First-principles data

Compound  Space group  Theory  Result
Cs4Ag2AsP  Amm2  DFT-HSE06  volume of the conventional unit cell 587.8 Å³; number of formula units Z 2
Al4As2InN3  R3m  vdW-DF2  volume of the conventional unit cell (hexagonal axes) 515.5 Å³; number of atoms in the cell 30
CaI4K2  I4/mmm  DFT-r2SCAN  volume of the conventional unit cell 666.2 Å³; number of formula units Z 2; volume per atom 47.58 Å³
H2O4RbTa  Ama2  DFT-r2SCAN  volume of the conventional unit cell 435.5 Å³; number of formula units Z 4; volume per atom 13.61 Å³